Calculated properties

[DFT (LDA)] Ca₂InSbO₆ in C2/m, no. 12: ΔH_f = -2.35 eV per atom